First-principles data

[DFT-r2SCAN] tetragonal InPS4 in I-4: net moment = 0.00 μB/atom
[DFT-r2SCAN] TaNbGaC in P-3m1: resistivity times mean free path along worst axis = 34.3 ×10⁻¹⁶ Ω m²
[DFT-r2SCAN] rhombohedral CrPt2Sn4 in R-3m: field gradient Vzz (Cr) = -6.06 ×10²¹ V/m², field gradient's asymmetry (Cr) = 0.00, quadrupole coupling size (Cr) = 22.0 MHz, highest NQR line (Cr) = 11.0 MHz
[r²SCAN+U] trigonal BaMn(PO4)2 in P-3, at T = 600 K: lattice thermal conductivity within one 100 nm grain (a) = 2.6 W/(m K), lattice thermal conductivity within one 100 nm grain (b) = 2.6 W/(m K), lattice thermal conductivity within one 100 nm grain (c) = 1.1 W/(m K)
[DFT-PBEsol] SrScAgTe3 in C2/m: transverse speed of sound in a polycrystal = 1.910 km/s, elastic Debye temperature = 207.2 K
[DFT-r2SCAN] Mg3CdS4 in P-43m: field gradient Vzz (Mg) = -0.28 ×10²¹ V/m², field gradient's asymmetry (Mg) = 0.00, quadrupole coupling size (Mg) = 1.32 MHz, highest NQR line (Mg) = 0.397 MHz, field gradient Vzz (Cd) = 0.00 ×10²¹ V/m², field gradient Vzz (S) = 3.11 ×10²¹ V/m²
[DFT-HSE06] rhombohedral Na2Ti(OH)6 in R-3: computed least direct gap = 5.28 eV, computed band gap with spin-orbit coupling = 5.23 eV
[r²SCAN+rVV10] monoclinic K5AgCl6 in C2/m: energy above hull = 25 meV/atom, cohesive energy = 3.30 eV/atom, density = 2.52 g/cm³
[r²SCAN+U] orthorhombic BaCo(SeO3)2 in Pnma, (101)-oriented surface, outermost layer Co, subsurface O, 2 O and Se: moment within spheres of topmost atoms (Co) = 2.52 μB
[r²SCAN+rVV10] In2SiS3 in P-1: computed layer band gap = 2.50 eV, computed layer least direct gap = 2.52 eV
[DFT-r2SCAN] tetragonal Yb2Ru3RhSi4 in P-4m2: states at the Fermi level per eV per atom of its element (Yb 5d) = 0.55, states at the Fermi level per eV per atom of its element (Yb 4f) = 3.26, states at the Fermi level per eV per atom of its element (Ru 4d) = 0.66, states at the Fermi level per eV per atom of its element (Rh 4d) = 0.26, states at the Fermi level per eV per atom of its element (Si 3p) = 0.20
[DFT-r2SCAN] orthorhombic La2NCl3 in Ibam: hole mass (along b) = 1.7 m_e, hole mass (along a) = 2.1 m_e, hole mass (along c) = 4.2 m_e
[DFT-HSE06] CaIrF6 in C2/m: sizes of the largest moments within atomic spheres (Ir) = 0.53 μB
[r²SCAN+rVV10] orthorhombic Cd3Se2S in Cmc2_1: computed band gap = 1.24 eV
[DFT-PBEsol] cubic Sr2FeZnO6 in Fm-3m: volume = 11.5 Å³/atom
[N12] cubic Ba2TiSnO6 in Fm-3m: highest zone-centre vibration of the computed cell = 757.9 cm⁻¹